Simulation summary

LiAg₂ [P-3m1, No. 164] by optB88-vdW -> unit-cell volume 50.15 Å³, number of atoms in the cell 3
HfTi3 [P-6m2] by r2SCAN meta-GGA -> unit-cell volume 74.50 Å³, number of formula units Z 1
MgCdScGa3O8 [R3m] by SevenNet-l3i5 (machine-learned potential) -> unit-cell volume (hexagonal axes, Z = 3) 494.4 Å³
NbMo₅PtIr [Pmm2, No. 25] by optB88-vdW -> unit-cell volume 127.9 Å³, number of atoms in the cell 8, volume per atom 15.98 Å³
PtZn2Ge [P63/mmc] by r2SCAN meta-GGA -> unit-cell volume (Z = 2) 127.3 Å³
Ga3AlP4 [Pmm2] by GGA-PBEsol -> unit-cell volume 161.7 Å³, number of atoms in the cell 8, volume per atom 20.21 Å³
Al7P5As2 [I-4m2] by r2SCAN meta-GGA -> unit-cell volume 591.7 Å³, number of atoms in the cell 28, volume per atom 21.13 Å³
Rb₂NaBiF₆ [Fm-3m, No. 225] by r2SCAN+rVV10 -> unit-cell volume (Z = 4) 708.8 Å³
MgAl₂O₄ [Imma, No. 74] by r2SCAN+D4 -> unit-cell volume (28 atoms) 257.8 Å³
Cu₃SbTe₂S₂ [Cmm2, No. 35] by r2SCAN+D4 -> unit-cell volume 370.9 Å³, number of atoms in the cell 16, volume per atom 23.18 Å³
Sc₄SiTe₃ [P2/c, No. 13] by r2SCAN meta-GGA -> unit-cell volume 391.2 Å³, number of atoms in the cell 16, volume per atom 24.45 Å³
AsP₂ [C2/m, No. 12] by r2SCAN+rVV10 -> unit-cell volume (Z = 4) 277.4 Å³
CoNi₂Ge₆ [P-3m1, No. 164] by GGA-PBE -> unit-cell volume (Z = 1) 140.8 Å³, volume per atom 15.64 Å³
Na₂SrNi₂O₆ [C2/c, No. 15] by r2SCAN+U -> unit-cell volume (44 atoms) 515.7 Å³
BaBe₂N₂ [P4/mbm, No. 127] by r2SCAN+rVV10 -> unit-cell volume (10 atoms) 133.5 Å³
Ta₂HfAsP₂ [Amm2, No. 38] by r2SCAN meta-GGA -> unit-cell volume 205.2 Å³, number of formula units Z 2, volume per atom 17.10 Å³
RePtS₃Se [P3m1, No. 156] by r2SCAN+rVV10 -> unit-cell volume 114.9 Å³, number of formula units Z 1, volume per atom 19.15 Å³
CrZr₁₅O₃₂ [P1, No. 1] by r2SCAN meta-GGA -> unit-cell volume 534.7 Å³, number of atoms in the cell 48, volume per atom 11.14 Å³
Hf₃In₅ [Cmmm, No. 65] by PET-OMAD-S (machine-learned potential) -> unit-cell volume 339.7 Å³, number of formula units Z 2
Ta₂N [P-3m1, No. 164] by PET-OMat-S (machine-learned potential) -> unit-cell volume (Z = 1) 40.57 Å³
AlF₃ [R3m, No. 160] by r2SCAN meta-GGA -> unit-cell volume (hexagonal axes, Z = 9) 474.8 Å³
Fe₅Pt₄Ni [P4/mmm, No. 123] by HSE06 hybrid DFT -> unit-cell volume 137.8 Å³, number of formula units Z 1
LiFeF₄ [Cmmm, No. 65] by r2SCAN meta-GGA -> unit-cell volume 129.3 Å³, number of formula units Z 2
In₅PAs₄ [Cm, No. 8] by MACE-MPA-0 (machine-learned potential) -> unit-cell volume 580.3 Å³, number of formula units Z 2, volume per atom 29.02 Å³